DFT results

Task: estimate the PET-OMAD-S (machine-learned potential) result for Al2B2P3Sb in P3m1.
Answer: volume of the unit cell 132.5 Å³, number of formula units Z 1 and volume per atom 16.57 Å³

Q: What does r²SCAN give for Sc7N9 in P4/mmm?
A: The volume of the unit cell (Z = 1) is 194.6 Å³.

Task: estimate the PET-OMAD-S (machine-learned potential) result for rock-salt NbC in Fm-3m.
Answer: volume of the unit cell (8 atoms) 88.24 Å³

Q: What does MS2 give for ordered Ti3In0.5Ga0.5 in P-6m2?
A: The volume of the unit cell is 135.8 Å³ and the number of atoms in the cell is 8.

Q: What does HSE06 give for stannite CdCu2SiTe4?
A: The volume of the unit cell (16 atoms) is 452.6 Å³ and the volume per atom is 28.29 Å³.

Task: estimate the r²SCAN result for Hf3InN in Cmcm.
Answer: volume of the unit cell (Z = 4) 353.8 Å³

Q: What does r²SCAN+U+rVV10 give for AgMnSbO4F2 in P-1?
A: The volume of the unit cell (18 atoms) is 245.3 Å³.

Q: What does r²SCAN give for Ti8C3N2 in C2/m?
A: The volume of the unit cell is 312.8 Å³ and the number of atoms in the cell is 26.